Calculated properties

Cu2TiAl (Fm-3m) was studied in r2SCAN, with independent particles, where its thin-film extinction coefficient (k) at λ = 365 nm equals 1.67 and its 365 nm refractive index (RI) of the film equals 3.43.
praseodymium bismuth oxide (Pr$_{2}$BiO$_{2}$) (I4/mmm) was studied in r2SCAN, with independent particles, where its thin-film extinction coefficient (k) at λ = 365 nm equals 0.77 and its 365 nm refractive index (RI) of the film equals 3.02.
Within r2SCAN, with independent particles, IrO2 (Pa-3) is found to have a thin-film extinction coefficient (k) at λ = 365 nm of 0.71 and a 365 nm refractive index (RI) of the film of 2.89.
Within r2SCAN+rVV10, with independent particles, Sn₄Pd₂Pr (Cmcm, No. 63) is found to have a thin-film extinction coefficient (k) at λ = 365 nm of 2.84 and a 365 nm refractive index (RI) of the film of 2.34.